Calculated properties

Within PBE+U, NaLiMn2O4 (space group Imma) (remark: another spin order may be lower) is found to have a total spin moment of 8.0 μB per formula unit. Within AM05, BiRuO₃ (space group R3m) is found to have a total spin moment of 0.00 μB per formula unit. Within r²SCAN+rVV10, Cd4TeS3 (space group R3m) is found to have a total spin moment of 0.00 μB per formula unit. Within r²SCAN+rVV10, LaCuSi3 (space group I4mm) is found to have a total spin moment of 0.00 μB per formula unit.